DFT results

We ran r2SCAN+rVV10 on TiY2Te4 in C2/m and found that its field gradient Vzz (Y) is -2.27 ×10²¹ V/m², its field gradient's asymmetry (Y) is 0.14, its field gradient Vzz (Ti) is -4.26 ×10²¹ V/m², its field gradient's asymmetry (Ti) is 0.11, its quadrupole coupling size (Ti) is 25.4 MHz and its highest NQR line (Ti) is 5.44 MHz.

When InCo2Ta2Sb in I-42d is calculated with DFT (r2SCAN), the field gradient Vzz (Sb) is 1.49 ×10²¹ V/m², the field gradient's asymmetry (Sb) is 0.00, the quadrupole coupling size (Sb) is 19.5 MHz and the highest NQR line (Sb) is 5.86 MHz.

When BiPbCsTe3 in P21/m is calculated with r2SCAN+rVV10, the field gradient Vzz (Cs) is -4.62 ×10²¹ V/m², the field gradient's asymmetry (Cs) is 0.23, the quadrupole coupling size (Cs) is 0.383 MHz, the highest NQR line (Cs) is 0.082 MHz, the field gradient Vzz (Pb) is -10.8 ×10²¹ V/m² and the field gradient's asymmetry (Pb) is 0.60.

When Ga2Au5Ge2 in C2/m is calculated with DFT (r2SCAN), the field gradient Vzz (Ga) is -4.26 ×10²¹ V/m², the field gradient's asymmetry (Ga) is 0.16, the quadrupole coupling size (Ga) is 17.6 MHz, the highest NQR line (Ga) is 8.83 MHz, the field gradient Vzz (Ge) is -5.75 ×10²¹ V/m² and the field gradient's asymmetry (Ge) is 0.12.

We ran r2SCAN+U+rVV10 on WBr2Cl2 in C2/m and found that its field gradient Vzz (W) is 33.5 ×10²¹ V/m², its field gradient's asymmetry (W) is 0.69, its field gradient Vzz (Br) is -32.6 ×10²¹ V/m², its field gradient's asymmetry (Br) is 0.25, its quadrupole coupling size (Br) is 243 MHz and its highest NQR line (Br) is 123 MHz.

We ran DFT (r2SCAN) on Zn2YCa2 in P4/mbm and found that its field gradient Vzz (Zn) is -3.78 ×10²¹ V/m², its field gradient's asymmetry (Zn) is 0.29, its quadrupole coupling size (Zn) is 11.1 MHz and its highest NQR line (Zn) is 3.29 MHz.

When YAg2Si2 in I4/mmm is calculated with DFT (r2SCAN), the field gradient Vzz (Y) is 2.32 ×10²¹ V/m², the field gradient's asymmetry (Y) is 0.00, the field gradient Vzz (Ag) is -3.53 ×10²¹ V/m², the field gradient's asymmetry (Ag) is 0.00, the field gradient Vzz (Si) is 0.55 ×10²¹ V/m² and the field gradient's asymmetry (Si) is 0.00.

When FeMgLa4 in F-43m is calculated with DFT (r2SCAN), the field gradient Vzz (Mg) is -0.17 ×10²¹ V/m², the field gradient's asymmetry (Mg) is 0.66, the quadrupole coupling size (Mg) is 0.833 MHz, the highest NQR line (Mg) is 0.233 MHz, the field gradient Vzz (Fe) is 1.12 ×10²¹ V/m² and the field gradient's asymmetry (Fe) is 0.36.

When Fe2NiSr3O9 in P-3m1 is calculated with r2SCAN+U, the field gradient Vzz (Ni) is 0.14 ×10²¹ V/m², the field gradient's asymmetry (Ni) is 0.00, the quadrupole coupling size (Ni) is 0.560 MHz, the highest NQR line (Ni) is 0.280 MHz and the field gradient Vzz (Fe) is 0.00 ×10²¹ V/m².

We ran DFT (r2SCAN) on Al2Sc5Te2 in Cmce and found that its field gradient Vzz (Al) is 0.88 ×10²¹ V/m², its field gradient's asymmetry (Al) is 0.30, its quadrupole coupling size (Al) is 3.10 MHz, its highest NQR line (Al) is 0.915 MHz, its field gradient Vzz (Te) is -3.89 ×10²¹ V/m² and its field gradient's asymmetry (Te) is 0.63.

We ran DFT (r2SCAN) on Ga2CuSr in Cmcm and found that its field gradient Vzz (Sr) is 5.48 ×10²¹ V/m², its field gradient's asymmetry (Sr) is 0.72, its quadrupole coupling size (Sr) is 40.4 MHz, its highest NQR line (Sr) is 6.44 MHz, its field gradient Vzz (Cu) is -1.90 ×10²¹ V/m² and its field gradient's asymmetry (Cu) is 0.91.

We ran r2SCAN+rVV10 on C12H8CdN10S2 in Aea2 and found that its field gradient Vzz (Cd) is -5.06 ×10²¹ V/m², its field gradient's asymmetry (Cd) is 0.26, its field gradient Vzz (S) is 20.3 ×10²¹ V/m², its field gradient's asymmetry (S) is 0.01, its quadrupole coupling size (S) is 34.1 MHz and its highest NQR line (S) is 17.0 MHz.

We ran DFT (r2SCAN) on ZnVNbTi in P4mm and found that its field gradient Vzz (Ti) is 0.82 ×10²¹ V/m², its field gradient's asymmetry (Ti) is 0.00, its quadrupole coupling size (Ti) is 4.92 MHz, its highest NQR line (Ti) is 1.05 MHz, its field gradient Vzz (Nb) is 6.37 ×10²¹ V/m² and its field gradient's asymmetry (Nb) is 0.00.

When Rb3BrF2 in Immm is calculated with r2SCAN+rVV10, the field gradient Vzz (Br) is 1.55 ×10²¹ V/m², the field gradient's asymmetry (Br) is 0.11, the quadrupole coupling size (Br) is 11.5 MHz, the highest NQR line (Br) is 5.78 MHz, the field gradient Vzz (F) is 0.30 ×10²¹ V/m² and the field gradient's asymmetry (F) is 0.12.

We ran r2SCAN+rVV10 on Ag3C2O6 in P-1 and found that its field gradient Vzz (C) is 2.65 ×10²¹ V/m² and its field gradient's asymmetry (C) is 0.36.

When Ir2CaSiAs in P4/nmm is calculated with DFT (r2SCAN), the field gradient Vzz (As) is -7.71 ×10²¹ V/m², the field gradient's asymmetry (As) is 0.00, the quadrupole coupling size (As) is 58.0 MHz and the highest NQR line (As) is 29.0 MHz.

When Ni3Mg9Ca in C2/m is calculated with DFT (r2SCAN), the field gradient Vzz (Ca) is 0.85 ×10²¹ V/m², the field gradient's asymmetry (Ca) is 0.44, the quadrupole coupling size (Ca) is 0.837 MHz and the highest NQR line (Ca) is 0.176 MHz.

When Li2MnRuO6 in C2 is calculated with r2SCAN+U, the field gradient Vzz (Mn) is -2.96 ×10²¹ V/m², the field gradient's asymmetry (Mn) is 0.29, the quadrupole coupling size (Mn) is 23.6 MHz, the highest NQR line (Mn) is 6.97 MHz, the field gradient Vzz (Ru) is -11.2 ×10²¹ V/m² and the field gradient's asymmetry (Ru) is 0.09.

We ran DFT (r2SCAN) on InRhMg in P42/mmc and found that its field gradient Vzz (Mg) is 3.37 ×10²¹ V/m², its field gradient's asymmetry (Mg) is 0.63, its quadrupole coupling size (Mg) is 16.2 MHz, its highest NQR line (Mg) is 4.56 MHz, its field gradient Vzz (Rh) is -7.94 ×10²¹ V/m² and its field gradient's asymmetry (Rh) is 0.00.

We ran r2SCAN+rVV10 on CdRb2SbH in P21/m and found that its field gradient Vzz (Cd) is 27.1 ×10²¹ V/m², its field gradient's asymmetry (Cd) is 0.01, its field gradient Vzz (Sb) is 14.2 ×10²¹ V/m², its field gradient's asymmetry (Sb) is 0.79, its quadrupole coupling size (Sb) is 187 MHz and its highest NQR line (Sb) is 51.1 MHz.

When Al2HfSc4 in R-3m is calculated with DFT (r2SCAN), the field gradient Vzz (Hf) is -4.36 ×10²¹ V/m², the field gradient's asymmetry (Hf) is 0.00, the quadrupole coupling size (Hf) is 356 MHz, the highest NQR line (Hf) is 76.2 MHz, the field gradient Vzz (Al) is 0.65 ×10²¹ V/m² and the field gradient's asymmetry (Al) is 0.00.

We ran DFT (r2SCAN) on CuTbSb2 in P4/nmm and found that its field gradient Vzz (Cu) is 0.07 ×10²¹ V/m², its field gradient's asymmetry (Cu) is 0.00, its quadrupole coupling size (Cu) is 0.349 MHz and its highest NQR line (Cu) is 0.174 MHz.

We ran DFT (r2SCAN) on Ga4AuCa in Cmcm and found that its field gradient Vzz (Ca) is 1.87 ×10²¹ V/m², its field gradient's asymmetry (Ca) is 0.28, its quadrupole coupling size (Ca) is 1.84 MHz and its highest NQR line (Ca) is 0.391 MHz.

When PuTl4O5 in I4/m is calculated with r2SCAN+U, the field gradient Vzz (Tl) is 5.15 ×10²¹ V/m² and the field gradient's asymmetry (Tl) is 0.31.